| compound | space group | functional | K0 [GPa] |
|---|---|---|---|
| cubic ytterbium difluoride | - | r²SCAN | 91 |
| La2NiPt | P21/m | r²SCAN | 73 |
| La3SbO7 | Cmcm | r2SCAN+rVV10 | 131 |
| MgPdAuIn | F-43m, no. 216 | r²SCAN | 114 |